We ran r2SCAN with HSE06 band edges on Li on Sr's site in Ba2SrTeO6 [R-3] and found that its transition level ε(0/-) measured from the VBM is 1.05 eV and its transition level ε(0/-) measured down from the CBM is 4.23 eV. We ran DD-RSH-CAM on C at the As position (CAs) in AgAs2Ga3Se2 [P-4m2, no. 115] and found that its transition level ε(0/-) measured from the VBM is 0.05 eV and its transition level ε(0/-) measured down from the CBM is 1.14 eV. We ran DFT-HSE06 on the Se vacancy (VSe) in Li8N2Se [I41md, no. 109] (remark: further charges may be stable) and found that its transition level ε(2+/+) measured from the VBM is 0.93 eV, its transition level ε(2+/+) measured down from the CBM is 2.08 eV, its transition level ε(+/0) measured from the VBM is 1.53 eV and its transition level ε(+/0) measured down from the CBM is 1.47 eV. We ran r2SCAN with HSE06 band edges on C on O's site in CaH2P2O7 [C2/c] (site 4e at 0 0.53 0.25) (remark: further charges may be stable) and found that its transition level ε(-/2-) measured from the VBM is 5.05 eV and its transition level ε(-/2-) measured down from the CBM is 2.65 eV. We ran DFT-HSE06 on C at the O position (CO) in MgO3Se [Pnma, no. 62] (on the 8d position, fractional coordinates 0.18, 0.08, 0.36) and found that its transition level ε(4+/2+) measured from the VBM is 1.61 eV, its transition level ε(4+/2+) measured down from the CBM is 4.00 eV, its transition level ε(2+/+) measured from the VBM is 1.93 eV, its transition level ε(2+/+) measured down from the CBM is 3.68 eV, its transition level ε(-/2-) measured from the VBM is 2.88 eV and its transition level ε(-/2-) measured down from the CBM is 2.74 eV. We ran DFT-HSE06 on Ga on Si's site next to interstitial F in zinc-blende SiGe [F-43m] (an ordered alloy) (remark: Ga_Si–F_i(0) can rearrange into a lower defect; Ga_Si–F_i can rearrange into a lower defect) and found that its transition level ε(0/2-) measured from the VBM is 0.76 eV and its transition level ε(0/2-) measured down from the CBM is 0.33 eV. When the Cu vacancy (VCu) in CuFSrTe [P4/nmm, no. 129] is calculated with r2SCAN with HSE06 band edges, the transition level ε(0/-) measured from the VBM is 0.08 eV and the transition level ε(0/-) measured down from the CBM is 2.46 eV. We ran DFT-HSE06 on Cd on Cu's site in stannite Cu2CdSnS4 [I-42m] and found that its transition level ε(+/0) measured from the VBM is 1.17 eV and its transition level ε(+/0) measured down from the CBM is 0.01 eV. When O at the N position (ON) in lithium aluminum nitride Li3AlN2 [Ia-3, no. 206] (8a (0, 0, 0)) is calculated with DFT-HSE06 (remark: further charges may be stable), the transition level ε(+/0) measured from the VBM is 4.08 eV and the transition level ε(+/0) measured down from the CBM is 0.07 eV. When a N-on-Ga antisite defect (NGa) in indium gallium nitride InGa3N4 [Cm, no. 8] (2a (0.5, 0, 0.5)) is calculated with r2SCAN with HSE06 band edges (remark: further charges may be stable), the transition level ε(2+/+) measured from the VBM is 0.77 eV, the transition level ε(2+/+) measured down from the CBM is 1.42 eV, the transition level ε(+/0) measured from the VBM is 1.50 eV and the transition level ε(+/0) measured down from the CBM is 0.69 eV. We ran DFT-r2SCAN on Ca at the Zr position (CaZr) in monoclinic O2Zr [P21/c, no. 14] (remark: the host may rearrange around Ca_Zr(0)) and found that its transition level ε(0/2-) measured from the VBM is 0.49 eV. When Se at the P position (SeP) in AsP5 [Cm, no. 8] (2a (0.26, 0, 0.14)) is calculated with r2SCAN+rVV10 with HSE06 band edges, the transition level ε(+/0) measured from the VBM is 0.19 eV, the transition level ε(+/0) measured down from the CBM is 0.58 eV, the transition level ε(0/-) measured from the VBM is 0.50 eV and the transition level ε(0/-) measured down from the CBM is 0.27 eV. We ran DFT-HSE06 on a Li interstitial defect (Li_i) in melt-quenched amorphous O66.67Hf33.33 (average over sites) (remark: this method failed its lab check; a learned potential made the glass; the carrier often lies away from the defect) and found that its transition level ε(+/0) measured from the VBM is 4.90 eV and its transition level ε(+/0) measured down from the CBM is 0.76 eV. When S vacancy in LaS2 [Pnma] (site 4c at 0.39 0.25 0.14) is calculated with DD-RSH-CAM, the transition level ε(2+/0) measured from the VBM is 0.55 eV and the transition level ε(2+/0) measured down from the CBM is 0.86 eV. When S on Cd's site in Cd3Se2S [Cc] (site 4a at 0.02 0.42 0.01) is calculated with DFT-HSE06, the transition level ε(2+/+) measured from the VBM is 0.20 eV, the transition level ε(2+/+) measured down from the CBM is 1.49 eV, the transition level ε(+/0) measured from the VBM is 0.37 eV, the transition level ε(+/0) measured down from the CBM is 1.32 eV, the transition level ε(0/-) measured from the VBM is 1.44 eV and the transition level ε(0/-) measured down from the CBM is 0.25 eV. We ran DFT-r2SCAN on N on O's site next to Nb on Sn's site in rutile SnO2 [P42/mnm] and found that its transition level ε(+/0) measured from the VBM is 0.57 eV. We ran r2SCAN with HSE06 band edges on S at the F position (SF) in scheelite-type F4SrZn (remark: further charges may be stable) and found that its transition level ε(3+/+) measured from the VBM is 2.80 eV, its transition level ε(3+/+) measured down from the CBM is 4.80 eV, its transition level ε(+/0) measured from the VBM is 3.20 eV, its transition level ε(+/0) measured down from the CBM is 4.40 eV, its transition level ε(0/-) measured from the VBM is 3.73 eV and its transition level ε(0/-) measured down from the CBM is 3.87 eV. We ran r2SCAN with HSE06 band edges on N at the O position (NO) in Bi6O15P2Zn [C2, no. 5] (Wyck. 4c, x/a = 0.18, y/b = 0.69, z/c = 0.85) and found that its transition level ε(+/0) measured from the VBM is 0.55 eV, its transition level ε(+/0) measured down from the CBM is 3.51 eV, its transition level ε(0/-) measured from the VBM is 1.42 eV and its transition level ε(0/-) measured down from the CBM is 2.64 eV. When a W_Ga center in InGaZnO₄ glass (mean across sites) is calculated with DFT-HSE06 (remark: this method failed its lab check; a learned potential made the glass; often metastable), the transition level ε(3+/+) measured from the VBM is 2.72 eV and the transition level ε(3+/+) measured down from the CBM is 0.01 eV. We ran DD-RSH-CAM on the Se vacancy (VSe) in MoSSe [P-3m1, no. 164] and found that its transition level ε(0/-) measured from the VBM is 0.67 eV and its transition level ε(0/-) measured down from the CBM is 0.60 eV. We ran r2SCAN with HSE06 band edges on Ge vacancy in pyrite-type GeN2 [Pa-3] and found that its transition level ε(2-/3-) measured from the VBM is 1.55 eV, its transition level ε(2-/3-) measured down from the CBM is 2.31 eV, its transition level ε(3-/4-) measured from the VBM is 1.82 eV and its transition level ε(3-/4-) measured down from the CBM is 2.04 eV. When Ga on As's site next to Si on As's site in zinc-blende GaAs [F-43m] is calculated with DFT-r2SCAN, the transition level ε(+/0) measured from the VBM is -0.03 eV, the transition level ε(0/-) measured from the VBM is 0.19 eV, the transition level ε(-/2-) measured from the VBM is 0.57 eV and the transition level ε(2-/3-) measured from the VBM is 0.93 eV. When N at the O position (NO) in CaO6TeTi [P312, no. 149] is calculated with DD-RSH-CAM, the transition level ε(+/0) measured from the VBM is 2.62 eV, the transition level ε(+/0) measured down from the CBM is 3.39 eV, the transition level ε(0/-) measured from the VBM is 3.86 eV and the transition level ε(0/-) measured down from the CBM is 2.14 eV. We ran r2SCAN with HSE06 band edges on N on O's site in K2SrP4O12 [I-4] (site 8g at 0.05 0.8 0.57) and found that its transition level ε(+/0) measured from the VBM is 0.58 eV, its transition level ε(+/0) measured down from the CBM is 7.07 eV, its transition level ε(0/-) measured from the VBM is 2.86 eV and its transition level ε(0/-) measured down from the CBM is 4.78 eV. When the Ge vacancy (VGe) in clinoenstatite-type GeMgO3 is calculated with r2SCAN with HSE06 band edges (remark: further charges may be stable), the transition level ε(-/3-) measured from the VBM is 3.16 eV, the transition level ε(-/3-) measured down from the CBM is 1.43 eV, the transition level ε(3-/4-) measured from the VBM is 3.78 eV and the transition level ε(3-/4-) measured down from the CBM is 0.81 eV. When a Cr interstitial defect (Cr_i) in bixbyite Dy2O3 is calculated with DD-RSH-CAM (remark: further charges may be stable; 4f levels left out), the transition level ε(4+/3+) measured from the VBM is 0.76 eV, the transition level ε(4+/3+) measured down from the CBM is 6.15 eV, the transition level ε(3+/2+) measured from the VBM is 3.99 eV and the transition level ε(3+/2+) measured down from the CBM is 2.92 eV. When Au vacancy in Ba4AgAuO6 [Cmcm] is calculated with r2SCAN with HSE06 band edges, the transition level ε(2+/+) measured from the VBM is 0.28 eV, the transition level ε(2+/+) measured down from the CBM is 2.78 eV, the transition level ε(+/0) measured from the VBM is 0.44 eV, the transition level ε(+/0) measured down from the CBM is 2.62 eV, the transition level ε(0/-) measured from the VBM is 0.96 eV and the transition level ε(0/-) measured down from the CBM is 2.10 eV. We ran DD-RSH-CAM on the O vacancy (Vac_O) in barium vanadium oxide BaV2O6 [C222, no. 21] (Wyckoff position 8l (0.17, 0.0, 0.7)) (remark: further charges may be stable) and found that its transition level ε(2+/+) measured from the VBM is 3.24 eV and its transition level ε(2+/+) measured down from the CBM is 2.99 eV. When N at the O position (NO) in CaO12S3Zr [R3c, no. 161] (18b (0.19, 0.45, 0.32)) is calculated with DFT-HSE06, the transition level ε(+/0) measured from the VBM is 1.19 eV, the transition level ε(+/0) measured down from the CBM is 4.71 eV, the transition level ε(0/-) measured from the VBM is 2.38 eV and the transition level ε(0/-) measured down from the CBM is 3.52 eV. We ran DFT-HSE06 on a C–In defect pair (C_i–In_Si) in Si and found that its transition level ε(0/-) measured from the VBM is 0.66 eV and its transition level ε(0/-) measured down from the CBM is 0.48 eV. When the Cs vacancy (VCs) in cesium oxide Cs2O2 [Immm, no. 71] is calculated with DFT-HSE06 (remark: further charges may be stable), the transition level ε(0/-) measured from the VBM is 0.66 eV and the transition level ε(0/-) measured down from the CBM is 2.56 eV. We ran r2SCAN with HSE06 band edges on Cl at the O position (ClO) in magnesium platinum oxide MgPt3O6 [Cmmm, no. 65] (Wyckoff position 4j (0, 0.15, 0.5)) (remark: further charges may be stable) and found that its transition level ε(+/0) measured from the VBM is 1.20 eV and its transition level ε(+/0) measured down from the CBM is 0.13 eV.